Simulation summary

Q: What does hybrid DFT (HSE06) give for Zr₂ScN₃ in P3̄m1?
A: The calculated band gap is 0.0 eV.

Task: estimate the DFT (r2SCAN) result for GaY₃ in Immm.
Answer: volume 28 Å³/atom

Task: estimate the DFT (r2SCAN) result for Cr₂Si in I4/mmm.
Answer: largest local moment 1.39 μB, magnetisation μ0M 0.00 T, magnitude of the spin polarization at the Fermi level 0.00 % and lowest energy among non-FM spin configurations, referenced to FM -24 meV per magnetic atom

Q: What does DFT (r2SCAN) give for RuW₆C₇ in P6̄?
A: The formation energy per atom is -0.1 eV per atom.